{"formula": "LaSc4Al5 intermetallic", "sg": "P4/mmm, tetragonal", "xc": "DFT (r2SCAN)", "plasma energy ħω_p [eV]": 2.90, "Fermi-surface rms average of vF [×10⁵ m/s]": 3.94, "ρλ [×10⁻¹⁶ Ω m²]": 24.5, "minimum plasma frequency [eV]": 1.66, "largest intraband plasma frequency [eV]": 3.35, "figure of merit ρλ along the optimal transport axis [×10⁻¹⁶ Ω m²]": 18.9}
{"formula": "Hf4FeBi2 intermetallic", "sg": "I4/mcm, tetragonal", "xc": "DFT (r2SCAN)", "plasma energy ħω_p [eV]": 1.91, "Fermi-surface rms average of vF [×10⁵ m/s]": 2.32, "ρλ [×10⁻¹⁶ Ω m²]": 35.1, "minimum plasma frequency [eV]": 1.58, "largest intraband plasma frequency [eV]": 2.42, "figure of merit ρλ along the optimal transport axis [×10⁻¹⁶ Ω m²]": 21.1}
{"formula": "fct CoPt", "xc": "DFT (r2SCAN)", "plasma energy ħω_p [eV]": 6.98, "Fermi-surface rms average of vF [×10⁵ m/s]": 6.00, "ρλ [×10⁻¹⁶ Ω m²]": 7.32, "minimum plasma frequency [eV]": 6.38, "largest intraband plasma frequency [eV]": 7.26, "figure of merit ρλ along the optimal transport axis [×10⁻¹⁶ Ω m²]": 6.67}
{"formula": "Ba3AgAu3 intermetallic", "sg": "Imm2, orthorhombic", "xc": "DFT (r2SCAN)", "plasma energy ħω_p [eV]": 3.29, "Fermi-surface rms average of vF [×10⁵ m/s]": 4.47, "ρλ [×10⁻¹⁶ Ω m²]": 22.9, "minimum plasma frequency [eV]": 3.02, "largest intraband plasma frequency [eV]": 3.68, "figure of merit ρλ along the optimal transport axis [×10⁻¹⁶ Ω m²]": 19.9}
{"formula": "W2RhPt intermetallic", "sg": "P4/mmm, tetragonal", "xc": "DFT (r2SCAN)", "plasma energy ħω_p [eV]": 6.43, "Fermi-surface rms average of vF [×10⁵ m/s]": 6.60, "ρλ [×10⁻¹⁶ Ω m²]": 9.06, "minimum plasma frequency [eV]": 4.74, "largest intraband plasma frequency [eV]": 7.13, "figure of merit ρλ along the optimal transport axis [×10⁻¹⁶ Ω m²]": 7.63}
{"formula": "FePd3Pt12", "sg": "P4/mmm", "xc": "DFT (r2SCAN)", "plasma energy ħω_p [eV]": 5.53, "Fermi-surface rms average of vF [×10⁵ m/s]": 3.71, "ρλ [×10⁻¹⁶ Ω m²]": 7.17, "minimum plasma frequency [eV]": 4.93, "largest intraband plasma frequency [eV]": 5.81, "figure of merit ρλ along the optimal transport axis [×10⁻¹⁶ Ω m²]": 6.56}
{"formula": "NiRhZnIn intermetallic", "sg": "F-43m, cubic", "xc": "DFT (r2SCAN)", "plasma energy ħω_p [eV]": 5.66, "Fermi-surface rms average of vF [×10⁵ m/s]": 5.91, "ρλ [×10⁻¹⁶ Ω m²]": 10.7, "current spin polarisation P [%]": 20}
{"formula": "TiNiAg intermetallic", "sg": "I4mm, tetragonal", "xc": "DFT (r2SCAN)", "plasma energy ħω_p [eV]": 3.71, "Fermi-surface rms average of vF [×10⁵ m/s]": 4.44, "ρλ [×10⁻¹⁶ Ω m²]": 16.7, "minimum plasma frequency [eV]": 2.50, "largest intraband plasma frequency [eV]": 4.18, "figure of merit ρλ along the optimal transport axis [×10⁻¹⁶ Ω m²]": 13.7}
{"formula": "MgIrCuAl intermetallic", "sg": "F-43m, cubic", "xc": "DFT (r2SCAN)", "plasma energy ħω_p [eV]": 7.24, "Fermi-surface rms average of vF [×10⁵ m/s]": 9.33, "ρλ [×10⁻¹⁶ Ω m²]": 9.18}
{"formula": "nickel tin germanide Ni9SnGe2", "sg": "P4/mmm, tetragonal", "xc": "DFT (r2SCAN)", "plasma energy ħω_p [eV]": 1.84, "Fermi-surface rms average of vF [×10⁵ m/s]": 1.84, "ρλ [×10⁻¹⁶ Ω m²]": 31.7, "minimum plasma frequency [eV]": 1.61, "largest intraband plasma frequency [eV]": 1.95, "figure of merit ρλ along the optimal transport axis [×10⁻¹⁶ Ω m²]": 28.9}
{"formula": "Y4Mg5In intermetallic", "sg": "C2/m, monoclinic", "xc": "DFT (r2SCAN)", "plasma energy ħω_p [eV]": 2.81, "Fermi-surface rms average of vF [×10⁵ m/s]": 3.67, "ρλ [×10⁻¹⁶ Ω m²]": 24.9, "minimum plasma frequency [eV]": 2.65, "largest intraband plasma frequency [eV]": 3.09, "figure of merit ρλ along the optimal transport axis [×10⁻¹⁶ Ω m²]": 22.1}
{"formula": "ordered Rb0.5K0.5CoSe2", "sg": "C2, monoclinic", "xc": "r2SCAN+rVV10", "plasma energy ħω_p [eV]": 1.33, "Fermi-surface rms average of vF [×10⁵ m/s]": 2.41, "ρλ [×10⁻¹⁶ Ω m²]": 69.8, "minimum plasma frequency [eV]": 0.22, "largest intraband plasma frequency [eV]": 2.26, "figure of merit ρλ along the optimal transport axis [×10⁻¹⁶ Ω m²]": 24.6}
{"formula": "PtSi2", "sg": "Pnnm", "xc": "DFT (r2SCAN)", "plasma energy ħω_p [eV]": 4.01, "Fermi-surface rms average of vF [×10⁵ m/s]": 5.44, "ρλ [×10⁻¹⁶ Ω m²]": 18.3, "minimum plasma frequency [eV]": 3.39, "largest intraband plasma frequency [eV]": 4.98, "figure of merit ρλ along the optimal transport axis [×10⁻¹⁶ Ω m²]": 12.7}
{"formula": "CaZnBi intermetallic", "sg": "C2/m, monoclinic", "xc": "r2SCAN+rVV10", "plasma energy ħω_p [eV]": 0.29, "Fermi-surface rms average of vF [×10⁵ m/s]": 2.09, "minimum plasma frequency [eV]": 0.23, "largest intraband plasma frequency [eV]": 0.33}
{"formula": "ordered Zr0.25Ti0.75As0.5P0.5", "sg": "P3m1, trigonal", "xc": "DFT (r2SCAN)", "plasma energy ħω_p [eV]": 2.60, "Fermi-surface rms average of vF [×10⁵ m/s]": 3.49, "ρλ [×10⁻¹⁶ Ω m²]": 27.3, "minimum plasma frequency [eV]": 1.95, "largest intraband plasma frequency [eV]": 2.86, "figure of merit ρλ along the optimal transport axis [×10⁻¹⁶ Ω m²]": 23.3}
{"formula": "barium cerium nickel selenide BaCeNiSe4", "sg": "P21/m, monoclinic", "xc": "r2SCAN+rVV10", "plasma energy ħω_p [eV]": 1.53, "Fermi-surface rms average of vF [×10⁵ m/s]": 1.99, "ρλ [×10⁻¹⁶ Ω m²]": 62.8, "minimum plasma frequency [eV]": 0.22, "largest intraband plasma frequency [eV]": 2.41, "figure of merit ρλ along the optimal transport axis [×10⁻¹⁶ Ω m²]": 41.5}
{"formula": "gadolinium palladium silicide GdPd2Si2", "sg": "I4/mmm, tetragonal", "xc": "DFT (r2SCAN)", "plasma energy ħω_p [eV]": 4.96, "Fermi-surface rms average of vF [×10⁵ m/s]": 6.19, "ρλ [×10⁻¹⁶ Ω m²]": 12.9, "minimum plasma frequency [eV]": 4.26, "largest intraband plasma frequency [eV]": 6.11, "figure of merit ρλ along the optimal transport axis [×10⁻¹⁶ Ω m²]": 8.91}
{"formula": "cobalt platinum nitride Co3PtN", "sg": "Pm-3m, cubic", "xc": "DFT (r2SCAN)", "plasma energy ħω_p [eV]": 3.57, "Fermi-surface rms average of vF [×10⁵ m/s]": 2.43, "ρλ [×10⁻¹⁶ Ω m²]": 11.2, "current spin polarisation P [%]": -10}
{"formula": "yttrium niobium germanide YNbGe", "sg": "P4/nmm, tetragonal", "xc": "DFT (r2SCAN)", "plasma energy ħω_p [eV]": 3.60, "Fermi-surface rms average of vF [×10⁵ m/s]": 5.81, "ρλ [×10⁻¹⁶ Ω m²]": 23.3, "minimum plasma frequency [eV]": 2.24, "largest intraband plasma frequency [eV]": 4.11, "figure of merit ρλ along the optimal transport axis [×10⁻¹⁶ Ω m²]": 18.6}
{"formula": "rubidium bismuth arsenide Rb3Bi2As", "sg": "C2/c, monoclinic", "xc": "r2SCAN+rVV10", "plasma energy ħω_p [eV]": 2.40, "Fermi-surface rms average of vF [×10⁵ m/s]": 5.05, "ρλ [×10⁻¹⁶ Ω m²]": 46.8, "minimum plasma frequency [eV]": 0.83, "largest intraband plasma frequency [eV]": 3.76, "figure of merit ρλ along the optimal transport axis [×10⁻¹⁶ Ω m²]": 20.7}
{"formula": "Pa3Pd2Si4", "sg": "C2/m", "xc": "DFT (r2SCAN)", "plasma energy ħω_p [eV]": 1.92, "Fermi-surface rms average of vF [×10⁵ m/s]": 1.83, "ρλ [×10⁻¹⁶ Ω m²]": 26.4, "minimum plasma frequency [eV]": 1.48, "largest intraband plasma frequency [eV]": 2.18, "figure of merit ρλ along the optimal transport axis [×10⁻¹⁶ Ω m²]": 21.9}
{"formula": "Sc2PtIn8 intermetallic", "sg": "P4/mmm, tetragonal", "xc": "DFT (r2SCAN)", "plasma energy ħω_p [eV]": 4.58, "Fermi-surface rms average of vF [×10⁵ m/s]": 6.83, "ρλ [×10⁻¹⁶ Ω m²]": 17.2, "minimum plasma frequency [eV]": 3.14, "largest intraband plasma frequency [eV]": 5.15, "figure of merit ρλ along the optimal transport axis [×10⁻¹⁶ Ω m²]": 14.1}
{"formula": "BaPd3Cu2 intermetallic", "sg": "P6/mmm, hexagonal", "xc": "DFT (r2SCAN)", "plasma energy ħω_p [eV]": 3.36, "Fermi-surface rms average of vF [×10⁵ m/s]": 5.13, "ρλ [×10⁻¹⁶ Ω m²]": 24.2, "minimum plasma frequency [eV]": 3.05, "largest intraband plasma frequency [eV]": 3.92, "figure of merit ρλ along the optimal transport axis [×10⁻¹⁶ Ω m²]": 21.7}
{"formula": "ScMg6Zr", "sg": "P4/mmm", "xc": "DFT (r2SCAN)", "plasma energy ħω_p [eV]": 3.05, "Fermi-surface rms average of vF [×10⁵ m/s]": 5.33, "ρλ [×10⁻¹⁶ Ω m²]": 30.6, "minimum plasma frequency [eV]": 2.90, "largest intraband plasma frequency [eV]": 3.13, "figure of merit ρλ along the optimal transport axis [×10⁻¹⁶ Ω m²]": 28.8}